First-principles data

TmBi2O4I in P4/mmm, hole-type charge carriers
functional: HSE
900 K Seebeck coefficient when doped to 1e+18 carriers per cubic centimeter: 714 μV K⁻¹
900 K Seebeck coefficient when doped to 1e+19 carriers per cubic centimeter: 516 μV K⁻¹
900 K Seebeck coefficient when doped to 1e+20 carriers per cubic centimeter: 319 μV K⁻¹
900 K Seebeck coefficient when doped to 1e+21 carriers per cubic centimeter: 140 μV K⁻¹